First-principles data

Crystal, Space group, Theory, Result
Mo3Ru, Fm-3m, MACE-MPA-0 (machine-learned potential), unit cell volume (16 atoms) 243.0 Å³
WAl5, P6322, EAM (force field), volume of the unit cell (12 atoms) 202.6 Å³; volume per atom 16.89 Å³
TaSbO₅, "Cc, No. 9", DFT (r2SCAN), volume of the unit cell 329.8 Å³; number of formula units Z 4
HfNi2Si2, I4/mmm, DFT (PBEsol), unit cell volume (Z = 2) 132.3 Å³
indium(III) nitride, -, DFT (PBEsol), unit-cell volume (Z = 2) 63.63 Å³; volume per atom 15.91 Å³
Sn₂AlCuO₆, "R3, No. 146", HSEsol, "cell volume V (hexagonal axes, Z = 3) 317.5 Å³; volume per atom 10.58 Å³"
ordered Na₀.₅Li₀.₅S, "P6̄m2, No. 187", PBEsol+D3(BJ), cell volume (16 atoms) 286.8 Å³
Na2LaBiTeS3, Pm, DFT (PBEsol), conventional cell volume (Z = 1) 209.7 Å³
AuNi₄Hf, "F4̄3m, No. 216", TM, unit cell volume 304.4 Å³; number of formula units Z 4
zincblende Si₀.₅Sn₀.₅, -, GFN1-xTB (tight binding), volume of the unit cell 219.5 Å³; number of atoms in the cell 8
PbRhHf, "Pnma, No. 62", DFT (PBEsol), volume of the conventional unit cell (Z = 4) 236.1 Å³; volume per atom 19.68 Å³
Cu₂LiNaRb₂As₂, "Pm, No. 6", DFT (PBEsol), unit cell volume 210.4 Å³; number of formula units Z 1